Computed values

ordered PtGe0.25Si0.75 (Pm), +1.2% equibiaxial strain in (100) | PBE | maximum first-shell Pt–neighbour separation r_max 3.075 angstrom | out-of-plane strain normal to (100) -1.147 %